[r²SCAN+rVV10] CuGaGeTe4 (space group I-4), at 300 K: median mean free path of heat carriers = 71 nm, median group velocity vg of the heat carriers = 1.7 km s⁻¹, median heat-carrier lifetime = 38 ps
[DFT-r2SCAN] fergusonite ytterbium orthoniobate, 300 K: median mean free path of heat carriers = 23 nm, median group velocity vg of the heat carriers = 2.8 km s⁻¹, median heat-carrier lifetime = 6.6 ps
[DFT-r2SCAN] Ba2CuWO6 (space group I4/mmm), 300 K: median mean free path of heat carriers = 17 nm, median group velocity vg of the heat carriers = 2.6 km s⁻¹, median heat-carrier lifetime = 6.7 ps
[DFT-r2SCAN] In2Ti2O7 (space group C2/m), 600 K: median mean free path of heat carriers = 20 nm, median group velocity vg of the heat carriers = 2.9 km s⁻¹, median heat-carrier lifetime = 5.8 ps
[DFT-r2SCAN] La2AgP2O (space group C2/m), 600 K: median mean free path of heat carriers = 15 nm, median group velocity vg of the heat carriers = 2.3 km s⁻¹, median heat-carrier lifetime = 5.4 ps
[DFT-r2SCAN] La2ScInO6 (space group P2_1/c), 300 K: median mean free path of heat carriers = 58 nm, median group velocity vg of the heat carriers = 3.0 km s⁻¹, median heat-carrier lifetime = 14 ps
[r²SCAN+U] Zn3CoAl8O16 (space group P-4m2), 600 K: median mean free path of heat carriers = 39 nm, median group velocity vg of the heat carriers = 4.6 km s⁻¹, median heat-carrier lifetime = 7.8 ps
[r²SCAN+rVV10] Ba3PtS2 (space group Immm), 600 K: median mean free path of heat carriers = 17 nm, median group velocity vg of the heat carriers = 1.6 km s⁻¹, median heat-carrier lifetime = 11 ps